Calculated properties

We ran r2SCAN+rVV10 on GeSi2N4 [P-3m1] and found that its density is 4.41 g/cc, its decomposition energy ΔEd (compound minus competing phases) is 106 meV per atom and its cohesive energy Ec is 5.56 eV atom⁻¹.

When AlGaRh [I4mm] is calculated with DFT (r2SCAN), the dip position in the reflection spectrum is 660 nm and the reflectance at the local minimum of the reflection spectrum is 39 %.

We ran DFT (r2SCAN) on C15 LaOs2 [Fd-3m] and found that its average net Bader charge per La atom is 1.41 e and its average net Bader charge per Os atom is -0.70 e.

Experimentally, Cu3Sn (ε, orthorhombic, Cmcm) has a thermal conductivity of 0.704 W/(cm K). When Cu3Sn [P63/mmc] (temperature: 300 K) is calculated with DFT (r2SCAN) (remark: metallic, and in good metals electrons carry most of the heat; the lattice part leaves out scattering by electrons, so may be too high), the electronic thermal conductivity from the Wiedemann–Franz law at 300 K is 100 W/m·K, the phonon thermal conductivity is 1.9 W/m·K, the kL (no isotope scattering) is 1.9 W/m·K, the lattice thermal conductivity at a grain size of 100 nm is 1.6 W/m·K, the lattice contribution to the thermal diffusivity is 0.68 mm²/s, the CV is 2.84 MJ/(m³ K) and the anharmonic phonon line width in % of frequency (heat-capacity-weighted average) is 5.7.

When Ni3Cu [C2/m] is calculated with DFT (r2SCAN), the nearest-neighbour spacing d(Ni–Ni) is 2.45 Å and the nearest-neighbour spacing d(Cu–Cu) is 2.47 Å.

We ran r2SCAN+rVV10 on C10H12CdN4O4 [P-1] (remark: without LO-TO splitting) and found that its highest Γ-point phonon frequency is 3245 cm^-1.

When Ge5Sr3 [Fdd2] is calculated with DFT (r2SCAN), the electronic density of states at the Fermi level N(EF) is 0.19 per eV per atom.

When Au5BiZn [P4/mmm] is calculated with DFT (r2SCAN), the number of 5d electrons per gold atom in filled states is 9.7, the mean energy of the filled gold 5d states measured from the Fermi level is -4.61 eV, the number of 3d electrons per zinc atom in filled states is 10, the mean energy of the filled zinc 3d states measured from the Fermi level is -7.84 eV, the number of 6s electrons per bismuth atom in filled states is 2.0 and the mean energy of the filled bismuth 6s states measured from the Fermi level is -10.99 eV.